Computed values

[r2SCAN] DyMn6Ge6 in P6/mmm: modulus of rigidity = 97.3 GPa, modulus of elasticity in tension = 235 GPa, Poisson's ratio = 0.21, density = 8.15 g/cm³, bulk modulus B = 134 GPa, A_U = 0.11
[r2SCAN] monoclinic Ti6C3O2 in C2/m: modulus of rigidity = 136 GPa, modulus of elasticity in tension = 337 GPa, Poisson's ratio = 0.24, density = 4.98 g/cm³, bulk modulus B = 212 GPa, A_U = 0.02
[r2SCAN+rVV10] triclinic C29H4 in P-1: modulus of rigidity = 105 GPa, modulus of elasticity in tension = 253 GPa
[r2SCAN] orthorhombic HfTi3N in Pmn21: modulus of rigidity = 62.0 GPa, modulus of elasticity in tension = 163 GPa, Poisson's ratio = 0.31, density = 7.18 g/cm³, bulk modulus B = 143 GPa, A_U = 2.7
[r2SCAN] triclinic MgMoO4·H2O in P-1: modulus of rigidity = 31.6 GPa, modulus of elasticity in tension = 79.3 GPa, Poisson's ratio = 0.25, density = 3.17 g/cm³, bulk modulus B = 51.1 GPa, A_U = 0.83
[r2SCAN+U] FeSc2TiO6 in P1: modulus of rigidity = 71.5 GPa, modulus of elasticity in tension = 190 GPa, Poisson's ratio = 0.33, density = 4.32 g/cm³, bulk modulus B = 179 GPa, A_U = 0.22
[r2SCAN+rVV10] monoclinic Na2Ba3(CN2)4 in P21/c: modulus of rigidity = 22 GPa, modulus of elasticity in tension = 59 GPa
[r2SCAN] Sc2Se2S in Immm: modulus of rigidity = 37.7 GPa, modulus of elasticity in tension = 92.4 GPa, Poisson's ratio = 0.23, density = 4.01 g/cm³, bulk modulus B = 53.7 GPa, A_U = 0.77